Compound	Space group	Method	Result
HfMoMn₄	No. 216	DFT (r2SCAN)	unsigned quadrupole coupling constant (QCC) of Mo 0.675 MHz; max. NQR freq. (Mo) 0.183 MHz; manganese electric field gradient (V_zz) 1.59 ×10²¹ V/m²; quadrupole asymmetry parameter for manganese 0.79; unsigned quadrupole coupling constant (QCC) of Mn 12.7 MHz; max. NQR freq. (Mn) 3.47 MHz
Sc3IrPd2Sn3	P-62m	DFT (r2SCAN)	unsigned quadrupole coupling constant (QCC) of Pd 210 MHz; max. NQR freq. (Pd) 62.9 MHz; tin electric field gradient (V_zz) 10.1 ×10²¹ V/m²; quadrupole asymmetry parameter for tin 0.43
La2Pd4AlSn3	P-4m2	DFT (r2SCAN)	unsigned quadrupole coupling constant (QCC) of Al 3.98 MHz; max. NQR freq. (Al) 1.19 MHz
BaMgAu2	R-3m	DFT (r2SCAN)	unsigned quadrupole coupling constant (QCC) of Mg 12.2 MHz; max. NQR freq. (Mg) 3.66 MHz
La₂AlCrS₆	No. 14	DFT (r2SCAN)	unsigned quadrupole coupling constant (QCC) of Al 3.53 MHz; max. NQR freq. (Al) 1.00 MHz; chromium electric field gradient (V_zz) 2.27 ×10²¹ V/m²; quadrupole asymmetry parameter for chromium 0.25; unsigned quadrupole coupling constant (QCC) of Cr 8.22 MHz; max. NQR freq. (Cr) 4.15 MHz
Ba₃Pd₄Au₄	No. 217	DFT (r2SCAN)	unsigned quadrupole coupling constant (QCC) of Pd 137 MHz; max. NQR freq. (Pd) 41.0 MHz
Sr₂BiGaO₅	No. 36	DFT (r2SCAN)	unsigned quadrupole coupling constant (QCC) of Ga 12.1 MHz; max. NQR freq. (Ga) 6.09 MHz
YCuSbO	No. 129	DFT (r2SCAN)	unsigned quadrupole coupling constant (QCC) of O 0.668 MHz; max. NQR freq. (O) 0.200 MHz
Ba₂Pt₆ZnP	No. 166	DFT (r2SCAN)	unsigned quadrupole coupling constant (QCC) of Zn 28.1 MHz; max. NQR freq. (Zn) 8.43 MHz; phosphorus electric field gradient (V_zz) 1.54 ×10²¹ V/m²; quadrupole asymmetry parameter for phosphorus 0.00
Ba₂Pt₄InSn₃	No. 115	DFT (r2SCAN)	unsigned quadrupole coupling constant (QCC) of In 21.5 MHz; max. NQR freq. (In) 3.58 MHz
MgAlF₅	No. 15	DFT (r2SCAN)	unsigned quadrupole coupling constant (QCC) of Al 6.53 MHz; max. NQR freq. (Al) 1.87 MHz
RbMnSbTe₃	No. 11	r2SCAN+rVV10	unsigned quadrupole coupling constant (QCC) of Mn 7.89 MHz; max. NQR freq. (Mn) 2.36 MHz; antimony electric field gradient (V_zz) -5.87 ×10²¹ V/m²; quadrupole asymmetry parameter for antimony 0.05; unsigned quadrupole coupling constant (QCC) of Sb 77.1 MHz; max. NQR freq. (Sb) 23.1 MHz
CaAuScTe₃	No. 11	r2SCAN+rVV10	unsigned quadrupole coupling constant (QCC) of Sc 5.01 MHz; max. NQR freq. (Sc) 0.968 MHz
HfNi₂Pd	No. 123	DFT (r2SCAN)	unsigned quadrupole coupling constant (QCC) of Ni 15.0 MHz; max. NQR freq. (Ni) 7.98 MHz; palladium electric field gradient (V_zz) -7.46 ×10²¹ V/m²; quadrupole asymmetry parameter for palladium 0.00; unsigned quadrupole coupling constant (QCC) of Pd 119 MHz; max. NQR freq. (Pd) 35.7 MHz
BaH2Br4	Fdd2	r2SCAN+rVV10	unsigned quadrupole coupling constant (QCC) of H 0.052 MHz; max. NQR freq. (H) 0.039 MHz
RbK₂AgO	No. 123	r2SCAN+rVV10	unsigned quadrupole coupling constant (QCC) of O 0.444 MHz; max. NQR freq. (O) 0.133 MHz
KPdSn	No. 12	DFT (r2SCAN)	unsigned quadrupole coupling constant (QCC) of Pd 103 MHz; max. NQR freq. (Pd) 29.7 MHz; tin electric field gradient (V_zz) 5.93 ×10²¹ V/m²; quadrupole asymmetry parameter for tin 0.40
SrEuI₄	No. 10	r2SCAN+rVV10	unsigned quadrupole coupling constant (QCC) of Eu 45.0 MHz; max. NQR freq. (Eu) 13.5 MHz
HfTaMo	No. 107	DFT (r2SCAN)	unsigned quadrupole coupling constant (QCC) of Ta 855 MHz; max. NQR freq. (Ta) 183 MHz; molybdenum electric field gradient (V_zz) 4.19 ×10²¹ V/m²; quadrupole asymmetry parameter for molybdenum 0.00; unsigned quadrupole coupling constant (QCC) of Mo 2.23 MHz; max. NQR freq. (Mo) 0.669 MHz
Tb₂Cu₂In	No. 127	DFT (r2SCAN)	unsigned quadrupole coupling constant (QCC) of In 185 MHz; max. NQR freq. (In) 30.8 MHz
CuCoS₂	No. 11	DFT (r2SCAN)	unsigned quadrupole coupling constant (QCC) of Co 35.2 MHz; max. NQR freq. (Co) 7.55 MHz
RuBr₂Cl₂	No. 65	r2SCAN+rVV10	unsigned quadrupole coupling constant (QCC) of Br 294 MHz; max. NQR freq. (Br) 149 MHz; chlorine electric field gradient (V_zz) 14.1 ×10²¹ V/m²; quadrupole asymmetry parameter for chlorine 0.10; unsigned quadrupole coupling constant (QCC) of Cl 27.8 MHz; max. NQR freq. (Cl) 13.9 MHz
KLiPaSe₃	No. 11	r2SCAN+rVV10	unsigned quadrupole coupling constant (QCC) of Li 0.043 MHz; max. NQR freq. (Li) 0.023 MHz
Ti₄GaAsN₂	No. 187	DFT (r2SCAN)	unsigned quadrupole coupling constant (QCC) of As 61.9 MHz; max. NQR freq. (As) 30.9 MHz; nitrogen electric field gradient (V_zz) -0.12 ×10²¹ V/m²; quadrupole asymmetry parameter for nitrogen 0.00; unsigned quadrupole coupling constant (QCC) of N 0.060 MHz; max. NQR freq. (N) 0.045 MHz
C₁₄H₁₉CrNO₂S₂	No. 2	r2SCAN+rVV10	unsigned quadrupole coupling constant (QCC) of Cr 15.4 MHz; max. NQR freq. (Cr) 7.97 MHz
Sr₂GaIrO₆	No. 14	DFT (r2SCAN)	unsigned quadrupole coupling constant (QCC) of Ga 16.1 MHz; max. NQR freq. (Ga) 8.09 MHz
KCuZrTe₃	No. 11	r2SCAN+rVV10	unsigned quadrupole coupling constant (QCC) of Cu 9.37 MHz; max. NQR freq. (Cu) 4.68 MHz; zirconium electric field gradient (V_zz) -3.16 ×10²¹ V/m²; quadrupole asymmetry parameter for zirconium 0.04; unsigned quadrupole coupling constant (QCC) of Zr 13.4 MHz; max. NQR freq. (Zr) 4.03 MHz
CsLaGeSe₄	No. 4	r2SCAN+rVV10	unsigned quadrupole coupling constant (QCC) of La 33.2 MHz; max. NQR freq. (La) 7.00 MHz; germanium electric field gradient (V_zz) -2.23 ×10²¹ V/m²; quadrupole asymmetry parameter for germanium 0.56; unsigned quadrupole coupling constant (QCC) of Ge 10.6 MHz; max. NQR freq. (Ge) 1.72 MHz
NiCrTeO₆	No. 163	r2SCAN+U	unsigned quadrupole coupling constant (QCC) of O 5.69 MHz; max. NQR freq. (O) 1.51 MHz
BaPdInSn₂	No. 107	DFT (r2SCAN)	unsigned quadrupole coupling constant (QCC) of Pd 16.5 MHz; max. NQR freq. (Pd) 4.96 MHz; indium electric field gradient (V_zz) -8.56 ×10²¹ V/m²; quadrupole asymmetry parameter for indium 0.00; unsigned quadrupole coupling constant (QCC) of In 160 MHz; max. NQR freq. (In) 26.6 MHz
LiPuH₂Cl₈	No. 2	r2SCAN+rVV10	unsigned quadrupole coupling constant (QCC) of H 0.160 MHz; max. NQR freq. (H) 0.121 MHz
ZrPd₄Sb	No. 65	DFT (r2SCAN)	unsigned quadrupole coupling constant (QCC) of Sb 83.0 MHz; max. NQR freq. (Sb) 23.7 MHz